Calculated properties

ZrO₂ (zirconia) in P4₂/nmc, Li interstitial / r2SCAN with HSE06 band edges (remark: further charges may be stable) / (+1/0) charge transition level above the VBM 5.47 eV / (+1/0) charge transition level below the CBM 0.23 eV
YIr₂Ge₄ in Pnma / r2SCAN / average volume per atom 17.2 Å^3/atom
RuPt in R3̄m / r2SCAN / modulus of elasticity in shear 128 GPa / E 335 GPa / Poisson's coefficient ν 0.31 / mass per unit volume 17 g cm⁻³ / incompressibility K 289 GPa / elastic anisotropy index Aᵁ 0.81
C₆H₁₄Bi₂I₈N₂O₄S₂ in P2₁ / r2SCAN+rVV10 / ΔE_hull 96 meV atom⁻¹ / atomization energy per atom 3.71 eV per atom / mass per unit volume 3.89 g cm⁻³ / E_form (SOC) -0.460 eV per atom
Cu3SbSe4 in I-42m, (001) surface, ending in half a plane of Cu over 2 Se / r2SCAN / outward displacement of the outermost Cu atoms relative to the slab centre -1.19 Å
Pd₂CuIn in P4/mmm / PBEsol / Debye temperature from elastic constants 329.8 K
(101)-oriented VWSn surface in I4/mmm, d_slab = 6.2 Å / r2SCAN / average distance from each atom to its closest neighbor 2.579 Å / vertical distance between the film's topmost and bottommost nuclei 5.315 Å / minimum atomic pair distance r_min 2.479 Å
TiPt₂Zn₂ in Cmmm / r2SCAN / plasma frequency ωp 5.31 eV / root-mean-square Fermi velocity 6.30 ×10⁵ m/s / ρ0λ product 11.6 ×10⁻¹⁶ Ω m² / lowest Drude plasma frequency 3.47 eV / ħω_p (max) 6.42 eV / ρ0λ along the best axis 8.88 ×10⁻¹⁶ Ω m²